First-principles data

Task: estimate the r2SCAN meta-GGA result for Ti4GeSi7 in I2_12_12_1.
Answer: net moment per formula unit 0.00 μB